A sheet of MoReS3Te [Pm] (2 layers) was studied in r²SCAN+D3(BJ), where its cleaving energy equals 0.5 J m⁻². Within HSE06, a nearest-neighbor O_{i}–V_{Si} pair in zinc-blende Si0.5Ge0.5 (alloy with ordered site occupancy) (remark: v_Si–O_i(-2) can rearrange into a lower defect) is found to have a spin magnetic moment in the -2 charge state of 0 Bohr magnetons. Sr2Au3In2 [Cmcm, No. 63] was studied in r2SCAN, where its Drude plasma frequency equals 3.52 eV, its Fermi velocity v_F (rms) equals 5.66 ×10⁵ m/s, its product of resistivity and mean free path equals 24.7 ×10⁻¹⁶ Ω m², its ω_p,min equals 3.14 eV, its ω_p,max equals 3.94 eV and its figure of merit ρλ along the optimal transport axis equals 19.9 ×10⁻¹⁶ Ω m². C7H9N3O4 [P-1] was studied in r²SCAN+rVV10, where its nearest-neighbour bond length d(H–N) equals 1.01 Å, its nearest-neighbour bond length d(H–O) equals 1.03 Å, its nearest-neighbour bond length d(C–H) equals 1.08 Å, its nearest-neighbour bond length d(O–N) equals 1.24 Å, its nearest-neighbour bond length d(C–O) equals 1.26 Å and its C–C nearest-neighbor distance equals 1.37 Å. The (11-20) surface of HgZnSeTe [P3m1] (10.7 Å film) was studied in HSE06, where its calculated smallest valence-to-conduction band gap at the same k-point equals 1.473 eV. K2OsO2Br2Cl2 [Fmmm, No. 69] was studied in HSE06, where its ⟨d_NN⟩ for Br equals 2.546 Å. Within r2SCAN, ordered W0.875Mo0.125 [R-3m, No. 166] is found to have a reflectance at a wavelength of 450 nm of 52 %, a reflectance at a wavelength of 550 nm of 56 %, a reflectance at a wavelength of 633 nm of 55 % and a reflectance at a wavelength of 650 nm of 54 %. FeGeF4 [Pmn21] was studied in r²SCAN+U, where its formation energy from the elements equals -2.3 eV/atom.